## VSn2TaSe8 (P2/m)
PBEsol+DMFT results
Sommerfeld coefficient γ: 25.30 mJ/(mol K²)

## Tb4PdGa12 (Im-3m)
r²SCAN, harmonic, at constant volume results
isochoric heat capacity at 298 K from r2SCAN harmonic lattice dynamics: 408 J/(mol K)

## Y2Ir3PdGa4 (P-4m2)
DFT (r2SCAN) results
formation energy relative to the convex hull: 21 meV per atom
cohesive energy (E_coh): 5.32 eV per atom
DOS at the Fermi level: 0.46 per eV per atom
Sommerfeld constant without mass enhancement: 10.9 mJ/(mol K²)
crystallographic density D_x: 10.55 g/cm3
ΔH_f (incl. SOC): -0.806 eV per atom

## Co2Si2Ge (P-3m1)
PBEsol+DMFT results
Sommerfeld coefficient γ: 4.945 mJ/(mol K²)

## KSrMg4 (F-43m)
DFT (r2SCAN) results
lowest zone-center optical phonon frequency (negative if imaginary): 106.6 1/cm
average linear CTE at room temperature: 25.20 ppm/K
mean Gruneisen parameter ⟨γ⟩ (300 K): 1.356
C_p(300 K): 151.98 J/(mol K)
standard entropy at 298.15 K: 235.80 J/(mol K)

## Tb3Al2 (P42/mnm)
DFT (r2SCAN) results
formation energy relative to the convex hull: 18 meV per atom
DOS at the Fermi level: 0.71 per eV per atom
Sommerfeld constant without mass enhancement: 8.40 mJ/(mol K²)
crystallographic density D_x: 6.77 g/cm3
net non-4f magnetic moment: 0.00 μB per formula unit
experimental value: Tb3Al2 (phase not stated): density 6.833 g/cm³ (X-ray density)

## ScNiZn11 (C2/m)
DFT (r2SCAN) results
formation energy relative to the convex hull: 10 meV per atom
cohesive energy (E_coh): 2.12 eV per atom
DOS at the Fermi level: 0.38 per eV per atom
Sommerfeld constant without mass enhancement: 11.6 mJ/(mol K²)
crystallographic density D_x: 7.35 g/cm3

## Y3Au2Al7 (Cmmm)
DFT (r2SCAN) results
formation energy relative to the convex hull: 52 meV per atom
cohesive energy (E_coh): 4.31 eV per atom
DOS at the Fermi level: 0.44 per eV per atom
Sommerfeld constant without mass enhancement: 12.6 mJ/(mol K²)
crystallographic density D_x: 5.83 g/cm3
ΔH_f (incl. SOC): -0.632 eV per atom

## HfZrN2 (P63/mmc)
DFT (r2SCAN) results
molar heat capacity at constant volume at 50 K: 10.4 J/(mol K)
molar heat capacity at constant volume at 100 K: 30.8 J/(mol K)
molar heat capacity at constant volume at 200 K: 60.4 J/(mol K)
molar heat capacity at constant volume at 298 K: 76.8 J/(mol K)
molar heat capacity at constant volume at 600 K: 92.8 J/(mol K)
molar heat capacity at constant volume at 1000 K: 97.2 J/(mol K)

## Pd9Ni2S (P4/mmm)
PBEsol+DMFT results
Sommerfeld coefficient γ: 49.08 mJ/(mol K²)

## Ba3Ta6Si4O26 (P-62m)
DFT (r2SCAN) results
molar heat capacity at constant volume at 50 K: 129 J/(mol K)
molar heat capacity at constant volume at 100 K: 316 J/(mol K)
molar heat capacity at constant volume at 200 K: 566 J/(mol K)
molar heat capacity at constant volume at 298 K: 702 J/(mol K)
molar heat capacity at constant volume at 600 K: 874 J/(mol K)
molar heat capacity at constant volume at 1000 K: 932 J/(mol K)

## Sr2BiScO6 (P21/c)
DFT (r2SCAN) results
vib. entropy (50 K): 17 J/(mol K)
vib. entropy (100 K): 63 J/(mol K)
vib. entropy (200 K): 157 J/(mol K)
vib. entropy (298 K): 233 J/(mol K)
vib. entropy (600 K): 389 J/(mol K)
vib. entropy (1000 K): 512 J/(mol K)